Computed values

YGa<sub>2</sub> (space group P6/mmm, No. 191) by GGA-PBE -> volume of the unit cell (3 atoms) 63.38 Å³
orthorhombic Ga2Ni2ScTa (space group No. 26) by GGA-PBEsol -> conventional cell volume (12 atoms) 174.4 Å³, volume per atom 14.53 Å³
CBiO<sub>3</sub> (space group R-3m, No. 166) by HSE06+D3 -> cell volume V (hexagonal axes) 415.4 Å³, number of atoms in the cell 30
Ga2RuO6 (space group P21/c) by r²SCAN -> volume of the conventional unit cell (72 atoms) 774.7 Å³
O (space group C2/m, No. 12) by HSE06+D3(BJ) -> volume of the unit cell 214.7 Å³, number of atoms in the cell 16, volume per atom 13.42 Å³
Al<sub>5</sub>Cr<sub>2</sub>V<sub>5</sub>O<sub>18</sub> (space group P-1, No. 2) by r2SCANh -> unit cell volume 558.6 Å³, number of atoms in the cell 60, volume per atom 9.310 Å³
In<sub>3</sub>GaPAs<sub>3</sub> (space group R3m, No. 160) by PET-OMAD-S (machine-learned potential) -> unit cell volume (hexagonal axes) 628.3 Å³, number of formula units Z 3
MgLaLuO<sub>4</sub> (space group Aem2, No. 39) by MACE-MPA-0 (machine-learned potential) -> cell volume (28 atoms) 366.6 Å³, volume per atom 13.09 Å³
La<sub>2</sub>NiAu<sub>2</sub> (space group C2/m, No. 12) by r²SCAN -> conventional cell volume (20 atoms) 484.1 Å³
RuCuGaAl (space group F-43m, No. 216) by HSE -> volume of the unit cell (Z = 4) 212.2 Å³
Pt<sub>2</sub>TiAl (space group Pmmm, No. 47) by r²SCAN -> conventional cell volume 119.4 Å³, number of atoms in the cell 8
AlSb by GGA-PBEsol -> unit cell volume 234.8 Å³, number of atoms in the cell 8